First-principles data

PBEsol predicts that rhombohedral TaO (space group R-3m) has a unit-cell volume (hexagonal axes, 6 atoms) of 64.93 Å³. HISS predicts that tetragonal VMo2 (space group I4/mmm) has a unit-cell volume (Z = 2) of 86.48 Å³ and a volume per atom of 14.41 Å³. PET-OMAD-S (machine-learned potential) gives B1 ZnTe a unit-cell volume (8 atoms) of 181.3 Å³. BEEF-vdW gives tetragonal TaPt2Ni (space group I4/mmm) a unit-cell volume of 119.6 Å³ and a number of formula units Z of 2. GFN1-xTB (tight binding) gives In3P2As (space group C222) a unit-cell volume of 648.7 Å³ and a number of formula units Z of 4. r2SCAN predicts that hexagonal CrNiP (space group P-62m) has a unit-cell volume (9 atoms) of 107.5 Å³ and a volume per atom of 11.94 Å³. HSE06 predicts that rhombohedral Ba2PbHfO6 (space group R-3) has a unit-cell volume (hexagonal axes, Z = 3) of 449.1 Å³ and a volume per atom of 14.97 Å³. SCAN+rVV10 gives monoclinic MgLi2SiSSe3 (space group Cm) a unit-cell volume (Z = 2) of 353.5 Å³. r2SCAN predicts that Tb2Ir2CuBe (space group C2/m) has a unit-cell volume (12 atoms) of 197.9 Å³. r2SCAN predicts that rhombohedral CsHf2Sb3O12 (space group R-3c) has a unit-cell volume (hexagonal axes, Z = 6) of 1965 Å³ and a volume per atom of 18.19 Å³. PBE predicts that trigonal Mg2PCl (space group P3m1) has a unit-cell volume (Z = 1) of 88.07 Å³ and a volume per atom of 22.02 Å³. r2SCAN gives rhombohedral ZrFeBe2 (space group R-3m) a unit-cell volume (hexagonal axes) of 453.6 Å³ and a number of formula units Z of 9. r²SCAN+rVV10 gives monoclinic Ta2O4(CO3) (space group P21/c) a unit-cell volume (Z = 4) of 451.6 Å³ and a volume per atom of 11.29 Å³. r2SCAN predicts that orthorhombic Zr3CoAu5Al3 (space group Imm2) has a unit-cell volume (Z = 2) of 415.6 Å³. PBEsol gives rhombohedral Sc2IrPt3 (space group R-3m) a unit-cell volume (hexagonal axes, 18 atoms) of 304.1 Å³. r2SCAN predicts that B-type Lu2O3 has a unit-cell volume of 385.5 Å³, a number of formula units Z of 6 and a volume per atom of 12.85 Å³.